First-principles data

r2SCAN with HSE06 band edges predicts that N on O's site in Al17O21N3 (space group P1) (site 1a at 0.15 0.9 0.17, in the growth that favours it most) (remark: further charges may be stable) has a formation energy with Fermi level at valence band top (charge -1) of 3.62 eV.

r2SCAN with HSE06 band edges predicts that the Pb_Ga defect in ZnInGaO4 (space group R3m) (in the growth limit that most favours this defect) (remark: further charges may be stable) has a formation energy with Fermi level at valence band top (charge -1) of 4.65 eV.

r2SCAN+rVV10 with HSE06 band edges gives Cd on Mg's site in Mg2Cd2TeSe3 (space group C2) (in the growth that favours it most) (remark: Its formation energy is below zero at every Fermi level, so either the crystal takes up this defect in bulk, or a competing phase that would limit it isn't listed) a formation energy with Fermi level at valence band top (charge 0) of -0.12 eV.

r2SCAN with HSE06 band edges gives Ta on Te's site in Ta2O3(TeO3)2 (space group P21/c) (site 4e at 0.46 0.06 0.83, in the growth that favours it most) a formation energy with Fermi level at valence band top (charge 0) of 2.74 eV, a formation energy with Fermi level at valence band top (charge -2) of 10.24 eV and a formation energy with Fermi level at valence band top (charge -3) of 14.17 eV.

r2SCAN with HSE06 band edges gives the Li_Be defect in CdBeSe2 (space group Pna21) (in the growth limit that most favours this defect) (remark: further charges may be stable) a formation energy with Fermi level at valence band top (charge 0) of 0.96 eV and a formation energy with Fermi level at valence band top (charge -1) of 1.44 eV.

r2SCAN with HSE06 band edges gives the Cu_i defect in o-P2O5 (in the growth limit that most favours this defect) a formation energy with Fermi level at valence band top (charge +3) of -3.57 eV, a formation energy with Fermi level at valence band top (charge +2) of -4.49 eV, a formation energy with Fermi level at valence band top (charge +1) of -2.36 eV, a formation energy with Fermi level at valence band top (charge 0) of 3.29 eV and a formation energy with Fermi level at valence band top (charge -1) of 7.75 eV.

r2SCAN with HSE06 band edges gives the Cu_i defect in bixbyite In2O3 (in the growth limit that most favours this defect) a formation energy with Fermi level at valence band top (charge 0) of 2.68 eV.

r2SCAN+rVV10 with HSE06 band edges gives the V_Mg defect in K2Mg2AsP (space group P4mm) (in the growth limit that most favours this defect) a formation energy with Fermi level at valence band top (charge -1) of 2.88 eV and a formation energy with Fermi level at valence band top (charge -2) of 3.86 eV.

r2SCAN with HSE06 band edges predicts that the Mn_Zn defect in ordered ZnSe0.2S0.8 (space group I-4m2) (Wyckoff position 4e (0, 0, 0.2), at the chemical potential limit most favorable to the defect) (remark: further charges may be stable) has a formation energy with Fermi level at valence band top (charge -1) of 3.84 eV.

r2SCAN with HSE06 band edges gives the Al_Mg defect in MgSn(BO3)2 (space group R-3) (in the growth limit that most favours this defect) a formation energy with Fermi level at valence band top (charge +1) of -2.95 eV and a formation energy with Fermi level at valence band top (charge -1) of 7.13 eV.

r2SCAN with HSE06 band edges gives the Li_Mg defect in Mg5ZnO6 (space group C2/m) (4g position, fractional coordinates 0, 0.33, 0, growth environment where the defect forms most readily) (remark: further charges may be stable) a formation energy with Fermi level at valence band top (charge 0) of 1.02 eV and a formation energy with Fermi level at valence band top (charge -1) of 2.15 eV.

r2SCAN with HSE06 band edges gives the H_i defect in monoclinic RbTaO3 (in the growth limit that most favours this defect) a formation energy with Fermi level at valence band top (charge +1) of -2.28 eV and a formation energy with Fermi level at valence band top (charge -1) of 5.62 eV.

r2SCAN with HSE06 band edges gives the F_O defect in CsLiSO4 (space group Pnma) (4c site (0.04, 0.25, 0.58), most favorable growth conditions for this defect) (remark: The perfect crystal gains by a distortion that a defect or a carrier set off in another calculation, so it is probably unstable at 0 K, and these numbers are for the undistorted form) a formation energy with Fermi level at valence band top (charge +1) of -1.67 eV, a formation energy with Fermi level at valence band top (charge 0) of 1.49 eV and a formation energy with Fermi level at valence band top (charge -1) of 5.23 eV.

r2SCAN with HSE06 band edges gives the Al_Si defect in La3AgSiS7 (space group P63) (in the growth limit that most favours this defect) a formation energy with Fermi level at valence band top (charge +1) of 0.69 eV and a formation energy with Fermi level at valence band top (charge -1) of 1.18 eV.

r2SCAN with HSE06 band edges gives the F_O defect in Zr2ON2 (space group P1) (Wyckoff position 1a at (0.02, 0.75, 0.03), chemical potentials most favourable to the defect) a formation energy with Fermi level at valence band top (charge +1) of -1.31 eV and a formation energy with Fermi level at valence band top (charge 0) of 1.33 eV.

r2SCAN with HSE06 band edges gives the Li_i defect in 2H-SiC (space group P63mc) (in the growth limit that most favours this defect) a formation energy with Fermi level at valence band top (charge +1) of 0.12 eV and a formation energy with Fermi level at valence band top (charge 0) of 3.23 eV.

r2SCAN with HSE06 band edges gives the Y_Sc defect in Y5ScN6 (space group C2/m) (in the growth limit that most favours this defect) (remark: Its formation energy is below zero at every Fermi level, so either the crystal takes up this defect in bulk, or a competing phase that would limit it isn't listed) a formation energy with Fermi level at valence band top (charge 0) of -0.33 eV.

r2SCAN with HSE06 band edges predicts that interstitial Zr in c-Zr3N4 (space group I-43d) (in equilibrium with the phases into which the crystal would decompose) (remark: further charges may be stable) has a formation energy with Fermi level at valence band top (charge +4) of 10.04 eV, a formation energy with Fermi level at valence band top (charge +3) of 11.15 eV, a formation energy with Fermi level at valence band top (charge +2) of 11.98 eV and a formation energy with Fermi level at valence band top (charge +1) of 13.54 eV.

r2SCAN+rVV10 with HSE06 band edges predicts that the F_S defect in BiInS3 (space group P21/m) (Wyckoff position 2e (0.43, 0.25, 0.15), at the chemical potential limit most favorable to the defect) (remark: further charges may be stable) has a formation energy with Fermi level at valence band top (charge +1) of -0.73 eV and a formation energy with Fermi level at valence band top (charge 0) of 1.18 eV.

r2SCAN+rVV10 with HSE06 band edges gives the Li_Mg defect in ordered Mg0.25Hg0.75Se (space group P-43m) (in the growth limit that most favours this defect) (remark: further charges may be stable) a formation energy with Fermi level at valence band top (charge +1) of 0.68 eV and a formation energy with Fermi level at valence band top (charge -1) of 0.82 eV.

r2SCAN+rVV10 with HSE06 band edges gives the N_S defect in ordered SrSe0.75S0.25 (space group P4/mmm) (in the growth limit that most favours this defect) a formation energy with Fermi level at valence band top (charge +2) of 0.44 eV, a formation energy with Fermi level at valence band top (charge 0) of 1.66 eV and a formation energy with Fermi level at valence band top (charge -1) of 3.16 eV.

r2SCAN with HSE06 band edges gives the O_i defect in Mg2GeO4 (space group Imma) (in the growth limit that most favours this defect) a formation energy with Fermi level at valence band top (charge +1) of 1.94 eV, a formation energy with Fermi level at valence band top (charge 0) of 3.20 eV, a formation energy with Fermi level at valence band top (charge -1) of 6.59 eV and a formation energy with Fermi level at valence band top (charge -2) of 9.77 eV.

r2SCAN+rVV10 with HSE06 band edges gives the F_O defect in C16H16O5S (space group P-1) (Wyckoff position 2i (0.1, 0.23, 0.45), chemical potentials set by the decomposition products) (remark: further charges may be stable) a formation energy with Fermi level at valence band top (charge +1) of -0.05 eV, a formation energy with Fermi level at valence band top (charge 0) of 1.05 eV and a formation energy with Fermi level at valence band top (charge -1) of 5.58 eV.

r2SCAN with HSE06 band edges gives the Zr_Si defect in gittinsite (CaZrSi2O7) (in the growth limit that most favours this defect) a formation energy with Fermi level at valence band top (charge -3) of 20.33 eV and a formation energy with Fermi level at valence band top (charge -4) of 27.59 eV.